First-principles data

compound; space group; method; result
hexagonal CdSe; No. 194; PBEsol; "unit cell volume 90.80 Å³; number of formula units Z 2"
Cd2Zn4S2TeSe3; C2; PBEsol; "unit-cell volume 514.2 Å³; number of formula units Z 2"